Within r²SCAN+rVV10 shifted to the HSE06 gap, ZnAgKBr4 (P2_1/m, monoclinic) is found to have a RI at 589 nm (along b) of 1.88, a principal refractive index at 589 nm (52° from a) of 1.89 and a refractive index (589 nm, 36° from c) of 1.92. Within r²SCAN shifted to the HSE06 gap+SOC, TlC3H2Se (P-1, triclinic) is found to have a refractive index (589 nm, 38° from c) of 2.87, a principal refractive index at 589 nm (17° from a) of 3.06 and a 589 nm refractive index along an indicatrix axis inclined at 23° to b of 3.16. Within r²SCAN+rVV10 shifted to the HSE06 gap, C22H24O6S2 (P-1, triclinic) is found to have a 589 nm refractive index along an indicatrix axis inclined at 29° to b of 1.65, a refractive index (589 nm, 29° from c) of 1.80 and a principal refractive index at 589 nm (47° from a) of 1.95. SbAsTe3 (C2/m, monoclinic) was studied in r²SCAN+rVV10 shifted to the HSE06 gap, where its RI at 589 nm (along b) equals 4.42, its refractive index (589 nm, 5° from c) equals 5.54 and its index of refraction at 589 nm approximately perpendicular to the bc-plane equals 6.08. GaLiGeO4 (R-3, rhombohedral) was studied in r²SCAN shifted to the HSE06 gap, where its RI at 589 nm (polarization ⊥ c) equals 1.69 and its refractive index along the c axis at 589 nm equals 1.71. Within r²SCAN shifted to the HSE06 gap, Rb2Hg(CO3)2 (C2/m) is found to have a refractive index (589 nm, 29° from c) of 1.59, a principal refractive index at 589 nm (53° from a) of 1.70 and a RI at 589 nm (along b) of 1.81. Within r²SCAN shifted to the HSE06 gap, NiNaCsH6 (P312, trigonal) is found to have a RI at 589 nm (polarization ⊥ c) of 1.74 and a refractive index along the c axis at 589 nm of 1.78. Within r²SCAN shifted to the HSE06 gap, Mn5MgSe6 (C2/m, monoclinic) is found to have a 589 nm refractive index along an indicatrix axis inclined at 34° to b of 2.96, a principal refractive index at 589 nm (46° from a) of 3.03 and a refractive index (589 nm, 39° from c) of 3.04. Within r²SCAN+rVV10 shifted to the HSE06 gap, C22H24N2O6 (P-1, triclinic) is found to have a principal refractive index at 589 nm (50° from a) of 1.57, a principal refractive index at 589 nm (40° from a) of 2.00 and a refractive index (589 nm, 23° from c) of 2.16. Within r²SCAN+U shifted to the HSE06 gap, GaInMnF6 (P312, trigonal) is found to have a RI at 589 nm (polarization ⊥ c) of 1.63 and a refractive index along the c axis at 589 nm of 1.62. Ba2EuAs2O8 (R-3m, rhombohedral) was studied in r²SCAN shifted to the HSE06 gap, where its RI at 589 nm (polarization ⊥ c) equals 1.79 and its refractive index along the c axis at 589 nm equals 1.81. Within r²SCAN+U shifted to the HSE06 gap, AlMnSiO5 (Pnnm, orthorhombic) is found to have a refractive index at 589 nm for light polarized along a of 1.70, a RI at 589 nm (along b) of 1.78 and a refractive index along the c axis at 589 nm of 1.83. Within r²SCAN shifted to the HSE06 gap, PuLaSr2O6 (P2_1/c, monoclinic) is found to have a refractive index n for 589 nm light polarised almost normal to the a–b plane of 2.00, a RI at 589 nm (along b) of 2.02 and a principal refractive index at 589 nm (8° from a) of 2.02. Na2TlBr5 (Cmcm) was studied in r²SCAN+rVV10 shifted to the HSE06 gap, where its refractive index at 589 nm for light polarized along a equals 2.06, its RI at 589 nm (along b) equals 2.26 and its refractive index along the c axis at 589 nm equals 2.07. PuIn2NaBr6 (R3, rhombohedral) was studied in r²SCAN+rVV10 shifted to the HSE06 gap, where its RI at 589 nm (polarization ⊥ c) equals 1.95 and its refractive index along the c axis at 589 nm equals 1.92. MoGdO4 (I4_1/amd, tetragonal) was studied in r²SCAN+U shifted to the HSE06 gap, where its RI at 589 nm (polarization ⊥ c) equals 2.12 and its refractive index along the c axis at 589 nm equals 2.30. SnFeNa2O4 (P2/m, monoclinic) was studied in r²SCAN+U shifted to the HSE06 gap, where its refractive index n for 589 nm light polarised normal to (001) equals 1.87, its RI at 589 nm (along b) equals 1.98 and its refractive index at 589 nm for light polarized along a equals 2.05. Within r²SCAN shifted to the HSE06 gap, NaCmMo2O8 (I-4) is found to have a RI at 589 nm (polarization ⊥ c) of 2.16 and a refractive index along the c axis at 589 nm of 2.10. Within r²SCAN+rVV10 shifted to the HSE06 gap, K5OI2Br (Immm) is found to have a refractive index at 589 nm for light polarized along a of 1.69, a RI at 589 nm (along b) of 1.71 and a refractive index along the c axis at 589 nm of 1.71. Tl3YNp2Se6 (C2/m) was studied in r²SCAN+rVV10 shifted to the HSE06 gap, where its refractive index n for 589 nm light polarised normal to (001) equals 2.86, its RI at 589 nm (along b) equals 3.31 and its refractive index at 589 nm for light polarized along a equals 3.31. MoErO4Cl (C2/m, monoclinic) was studied in r²SCAN shifted to the HSE06 gap, where its RI at 589 nm (along b) equals 1.92, its refractive index (589 nm, 3° from c) equals 2.05 and its index of refraction at 589 nm approximately perpendicular to the bc-plane equals 2.06. Within r²SCAN+rVV10 shifted to the HSE06 gap, C13H13NO3 (P-1, triclinic) is found to have a principal refractive index at 589 nm (28° from a) of 1.52, a refractive index (589 nm, 40° from c) of 1.95 and a 589 nm refractive index along an indicatrix axis inclined at 47° to b of 2.02. LaF3 (Pnma, orthorhombic) was studied in r²SCAN shifted to the HSE06 gap, where its refractive index at 589 nm for light polarized along a equals 1.59, its RI at 589 nm (along b) equals 1.58 and its refractive index along the c axis at 589 nm equals 1.56. Experimentally, LaF3 (hexagonal, P-3c1) has a refractive index of 1.605 (single crystal, at 589 nm, in the basal plane, 298 K) and a refractive index of 1.599 (single crystal, at 589 nm, along c, 298 K). Within r²SCAN shifted to the HSE06 gap+SOC, Sn4CaSe5 (Immm, orthorhombic) is found to have a refractive index at 589 nm for light polarized along a of 4.55, a RI at 589 nm (along b) of 4.94 and a refractive index along the c axis at 589 nm of 4.98. Ag2RbPSe3S (Cm, monoclinic) was studied in r²SCAN+rVV10 shifted to the HSE06 gap, where its principal refractive index at 589 nm (23° from a) equals 2.55, its RI at 589 nm (along b) equals 2.76 and its refractive index (589 nm, 62° from c) equals 2.78. BiBa4SbO (I4mm, tetragonal) was studied in r²SCAN shifted to the HSE06 gap+SOC, where its RI at 589 nm (polarization ⊥ c) equals 3.49 and its refractive index along the c axis at 589 nm equals 3.70. Hf2ZnCaN4 (Cmcm, orthorhombic) was studied in r²SCAN shifted to the HSE06 gap, where its refractive index at 589 nm for light polarized along a equals 3.17, its RI at 589 nm (along b) equals 3.02 and its refractive index along the c axis at 589 nm equals 2.78. YAu2S4O16 (C2/m, monoclinic) was studied in r²SCAN shifted to the HSE06 gap, where its principal refractive index at 589 nm (12° from a) equals 1.71, its refractive index (589 nm, 30° from c) equals 2.04 and its RI at 589 nm (along b) equals 2.15. ErSrIO6 (P-31c, trigonal) was studied in r²SCAN shifted to the HSE06 gap, where its RI at 589 nm (polarization ⊥ c) equals 1.82 and its refractive index along the c axis at 589 nm equals 1.75. Within r²SCAN shifted to the HSE06 gap, V3InO9 (C2/c, monoclinic) is found to have a RI at 589 nm (along b) of 1.99, a principal refractive index at 589 nm (26° from a) of 2.01 and a refractive index (589 nm, 62° from c) of 2.01. Within r²SCAN+rVV10 shifted to the HSE06 gap, Eu2TeI2 (P-3m1, trigonal) is found to have a RI at 589 nm (polarization ⊥ c) of 2.87 and a refractive index along the c axis at 589 nm of 2.44. Within r²SCAN+U shifted to the HSE06 gap, CrZnAsO6 (P4_2nm, tetragonal) is found to have a RI at 589 nm (polarization ⊥ c) of 3.03 and a refractive index along the c axis at 589 nm of 2.81.